{"formula": "CuAlS2 (copper aluminum sulfide)", "sg": "P21/c, monoclinic", "xc": "DFT-r2SCAN", "volume of the unit cell (Z = 4) [Å³]": 274.7}
{"formula": "Al5Ag2Ba", "sg": "Immm, orthorhombic", "xc": "DFT-r2SCAN", "volume of the unit cell (Z = 2) [Å³]": 331.2, "volume per atom [Å³]": 20.70}
{"formula": "AgP2SbSe6", "sg": "C2, monoclinic", "xc": "r2SCAN+D3(BJ)", "volume of the unit cell (20 atoms) [Å³]": 512.7}
{"formula": "In2Ca2O5", "sg": "I4/mmm, tetragonal", "xc": "DFT-PBEsol", "volume of the unit cell (18 atoms) [Å³]": 266.7, "volume per atom [Å³]": 14.82}
{"formula": "MoHfN2", "sg": "P-6m2, hexagonal", "xc": "PET-OMat-S (machine-learned potential)", "volume of the unit cell [Å³]": 43.71, "number of atoms in the cell": 4, "volume per atom [Å³]": 10.93}
{"formula": "CoN (cobalt mononitride)", "sg": "Fm-3m, cubic", "xc": "DFT-r2SCAN", "volume of the unit cell [Å³]": 62.97, "number of formula units Z": 4}
{"formula": "CoHfYAs2", "sg": "P63mc, hexagonal", "xc": "DFT-r2SCAN", "volume of the unit cell [Å³]": 187.1, "number of atoms in the cell": 10}
{"formula": "Y2AuZnSi2", "sg": "P-6m2", "xc": "vdW-DF-C09", "volume of the unit cell [Å³]": 117.9, "number of formula units Z": 1}
{"formula": "Al3In5N8", "sg": "P3m1, trigonal", "xc": "DFT-PBE", "volume of the unit cell [Å³]": 222.7, "number of formula units Z": 1, "volume per atom [Å³]": 13.92}
{"formula": "VInLi2Na2O6", "sg": "Cm, monoclinic", "xc": "PBE+U", "volume of the unit cell [Å³]": 362.7, "number of atoms in the cell": 24}
{"formula": "Li2ZrO3", "sg": "Cmmm", "xc": "DFT-r2SCAN", "volume of the unit cell (Z = 2) [Å³]": 128.9}
{"formula": "HfMg5", "sg": "P2/m", "xc": "DFT-PBEsol", "volume of the unit cell [Å³]": 130.0, "number of atoms in the cell": 6}
{"formula": "LaY2Lu3O9", "sg": "Cm", "xc": "DFT-r2SCAN", "volume of the unit cell [Å³]": 414.4, "number of formula units Z": 2}
{"formula": "raspite (PbWO4)", "sg": "P21/c", "xc": "DFT-r2SCAN", "volume of the unit cell (Z = 4) [Å³]": 363.8}
{"formula": "R8 Si", "sg": "R-3", "xc": "PET-OMAD-S (machine-learned potential)", "volume of the unit cell (hexagonal axes, 24 atoms) [Å³]": 423.0}
{"formula": "BaNaAs", "sg": "F-43m, cubic", "xc": "optB88-vdW", "volume of the unit cell [Å³]": 421.5, "number of atoms in the cell": 12}
{"formula": "PtNiCoFe", "sg": "Imm2, orthorhombic", "xc": "DFT-PBEsol", "volume of the unit cell (16 atoms) [Å³]": 190.5, "volume per atom [Å³]": 11.90}
{"formula": "Re2ZrHfSi2", "sg": "P-62m, hexagonal", "xc": "optB86b-vdW", "volume of the unit cell [Å³]": 285.7, "number of formula units Z": 3}
{"formula": "Zn2Cd4Se3STe2", "sg": "C2, monoclinic", "xc": "Stillinger-Weber (force field)", "volume of the unit cell (Z = 2) [Å³]": 656.5}
{"formula": "Sc7Ge2N10", "sg": "P-3m1", "xc": "DFT-r2SCAN", "volume of the unit cell (19 atoms) [Å³]": 219.1}
{"formula": "MoP2S2", "sg": "P3m1, trigonal", "xc": "HSE06+D3", "volume of the unit cell (Z = 1) [Å³]": 88.25}
{"formula": "CuBiSrSe3", "sg": "Cmcm, orthorhombic", "xc": "DFT-PBE", "volume of the unit cell [Å³]": 618.5, "number of atoms in the cell": 24}
{"formula": "Cd3Au7", "sg": "C2/m, monoclinic", "xc": "DFT-r2SCAN", "volume of the unit cell [Å³]": 364.6, "number of formula units Z": 2}
{"formula": "Sc5BiSiSe3S2", "sg": "Cm", "xc": "PET-OMat-S (machine-learned potential)", "volume of the unit cell [Å³]": 521.4, "number of atoms in the cell": 24}